First-principles data

formula & symmetry & functional & result \\
\hline
tetragonal Mn-Pt-Pd compound Mn2PtPd5 & P4/mmm, no. 123 & DFT-PBEsol & unit cell volume 114.6 Å³; number of formula units Z 1 \\
orthorhombic AlGa3AsSbP2 & Pmm2, no. 25 & AM05 & volume of the conventional unit cell 182.5 Å³; number of formula units Z 1 \\